Simulation summary

r2SCAN with spin–orbit coupling predicts that HfS2 [R-3m] (remark: The undoped crystal's own electrons and holes change the coefficient by 10 μV/K or more up to 10¹⁸ per cm³ at 900 K, and the second set's often at heavier doping and lower temperature too. Those values hang on the gap, and on giving electrons and holes the same relaxation time. r2SCAN usually makes a gap too narrow. HSE06 gives these bands a gap of 1.75 eV) has a relaxation-time-normalized electrical conductivity of the undoped crystal parallel to the a axis at 600 K of 7.9e-05 ×10¹⁸ per Ω m s, a relaxation-time-normalized electrical conductivity of the undoped crystal parallel to the a axis at 900 K of 0.0087 ×10¹⁸ per Ω m s, an intrinsic c-axis conductivity per unit relaxation time (σ_c/τ) at T = 600 K of 7.6e-05 ×10¹⁸ per Ω m s and an intrinsic c-axis conductivity per unit relaxation time (σ_c/τ) at T = 900 K of 0.0072 ×10¹⁸ per Ω m s.

r2SCAN with spin–orbit coupling predicts that trigonal InGeTe3 [P-31m] (remark: The undoped crystal's own electrons and holes change the coefficient by 10 μV/K or more up to 10¹⁸ per cm³ at 600 K and up to 10¹⁹ at 900 K, and the second set's often at heavier doping and lower temperature too. Those values, of which some even have their sign reversed, hang on the gap, and on giving electrons and holes the same relaxation time. r2SCAN usually makes a gap too narrow. HSE06 gives these bands a gap of 0.78 eV) has a relaxation-time-normalized electrical conductivity of the undoped crystal parallel to the a axis at 300 K of 6.4e-05 ×10¹⁸ per Ω m s, a relaxation-time-normalized electrical conductivity of the undoped crystal parallel to the a axis at 600 K of 0.031 ×10¹⁸ per Ω m s, a relaxation-time-normalized electrical conductivity of the undoped crystal parallel to the a axis at 900 K of 0.35 ×10¹⁸ per Ω m s, an intrinsic c-axis conductivity per unit relaxation time (σ_c/τ) at T = 300 K of 3.1e-05 ×10¹⁸ per Ω m s, an intrinsic c-axis conductivity per unit relaxation time (σ_c/τ) at T = 600 K of 0.023 ×10¹⁸ per Ω m s and an intrinsic c-axis conductivity per unit relaxation time (σ_c/τ) at T = 900 K of 0.33 ×10¹⁸ per Ω m s.

HSE06 with spin–orbit coupling predicts that hexagonal titanium disulphide (TiS2) [P6_3mc] has a ratio of electrical conductivity to relaxation time at 600 K without doping of 0.026 ×10¹⁸ per Ω m s and a ratio of electrical conductivity to relaxation time at 900 K without doping of 0.41 ×10¹⁸ per Ω m s.

r2SCAN with spin–orbit coupling gives monoclinic As2TeSe2 [C2/m] (remark: The undoped crystal's own electrons and holes change the coefficient by 10 μV/K or more up to 10¹⁸ per cm³ at 600 K and up to 10¹⁹ at 900 K, and the second set's often at heavier doping and lower temperature too. Those values, of which some even have their sign reversed, hang on the gap, and on giving electrons and holes the same relaxation time. r2SCAN usually makes a gap too narrow. HSE06 gives these bands a gap of 0.91 eV) a ratio of electrical conductivity to relaxation time at 600 K without doping of 0.014 ×10¹⁸ per Ω m s and a ratio of electrical conductivity to relaxation time at 900 K without doping of 0.23 ×10¹⁸ per Ω m s.

r2SCAN with spin–orbit coupling predicts that triclinic ZrSr4N4 [P-1] (remark: The undoped crystal's own electrons and holes change the coefficient by 10 μV/K or more up to 10¹⁸ per cm³ at 900 K, and the second set's often at heavier doping and lower temperature too. Those values hang on the gap, and on giving electrons and holes the same relaxation time. r2SCAN usually makes a gap too narrow. HSE06 gives these bands a gap of 1.76 eV) has an intrinsic conductivity normalised by the scattering time τ along the axis of highest σ at 900 K of 0.0045 ×10¹⁸ per Ω m s, an intrinsic conductivity per relaxation time σ/τ at 900 K along the second most conductive axis of 0.0036 ×10¹⁸ per Ω m s and an electrical conductivity divided by relaxation time (undoped, third-best conducting axis, 900 K) of 0.0027 ×10¹⁸ per Ω m s.

r2SCAN with spin–orbit coupling predicts that orthorhombic BeCd3O4 [Pmn2_1] (remark: The undoped crystal's own electrons and holes change the coefficient by 10 μV/K or more up to 10¹⁹ per cm³ at 900 K, and the second set's often at heavier doping and lower temperature too. Those values, of which some even have their sign reversed, hang on the gap, and on giving electrons and holes the same relaxation time. r2SCAN usually makes a gap too narrow. HSE06 gives these bands a gap of 1.84 eV) has a relaxation-time-normalized electrical conductivity of the undoped crystal parallel to the a axis at 600 K of 0.0016 ×10¹⁸ per Ω m s, a relaxation-time-normalized electrical conductivity of the undoped crystal parallel to the a axis at 900 K of 0.054 ×10¹⁸ per Ω m s, a relaxation-time-normalized electrical conductivity of the undoped crystal parallel to the b axis at 600 K of 0.0015 ×10¹⁸ per Ω m s, a relaxation-time-normalized electrical conductivity of the undoped crystal parallel to the b axis at 900 K of 0.051 ×10¹⁸ per Ω m s, an intrinsic c-axis conductivity per unit relaxation time (σ_c/τ) at T = 600 K of 0.0014 ×10¹⁸ per Ω m s and an intrinsic c-axis conductivity per unit relaxation time (σ_c/τ) at T = 900 K of 0.049 ×10¹⁸ per Ω m s.

r2SCAN with spin–orbit coupling predicts that orthorhombic AgAsS [Pnma] (remark: The undoped crystal's own electrons and holes change the coefficient by 10 μV/K or more up to 10¹⁸ per cm³ at 300 K, up to 10¹⁹ at 600 K and up to 10²⁰ at 900 K, and the second set's often at heavier doping and lower temperature too. Those values, of which some even have their sign reversed, hang on the gap, and on giving electrons and holes the same relaxation time. r2SCAN usually makes a gap too narrow. HSE06 gives these bands a gap of 0.60 eV) has an intrinsic c-axis conductivity per unit relaxation time (σ_c/τ) at T = 300 K of 0.083 ×10¹⁸ per Ω m s, an intrinsic c-axis conductivity per unit relaxation time (σ_c/τ) at T = 600 K of 0.57 ×10¹⁸ per Ω m s and an intrinsic c-axis conductivity per unit relaxation time (σ_c/τ) at T = 900 K of 1.4 ×10¹⁸ per Ω m s.

r2SCAN with spin–orbit coupling predicts that Zr2NiRuBi2 [I-42d] (remark: The undoped crystal's own electrons and holes change the coefficient by 10 μV/K or more up to 10¹⁸ per cm³ at 600 K and up to 10¹⁹ at 900 K, and the second set's often at heavier doping and lower temperature too. Those values, of which some even have their sign reversed, hang on the gap, and on giving electrons and holes the same relaxation time. HSE06 gives these bands a gap of 0.67 eV) has a relaxation-time-normalized electrical conductivity of the undoped crystal parallel to the a axis at 300 K of 6.3e-05 ×10¹⁸ per Ω m s, a relaxation-time-normalized electrical conductivity of the undoped crystal parallel to the a axis at 600 K of 0.035 ×10¹⁸ per Ω m s, a relaxation-time-normalized electrical conductivity of the undoped crystal parallel to the a axis at 900 K of 0.41 ×10¹⁸ per Ω m s, an intrinsic c-axis conductivity per unit relaxation time (σ_c/τ) at T = 300 K of 5.3e-05 ×10¹⁸ per Ω m s, an intrinsic c-axis conductivity per unit relaxation time (σ_c/τ) at T = 600 K of 0.024 ×10¹⁸ per Ω m s and an intrinsic c-axis conductivity per unit relaxation time (σ_c/τ) at T = 900 K of 0.25 ×10¹⁸ per Ω m s.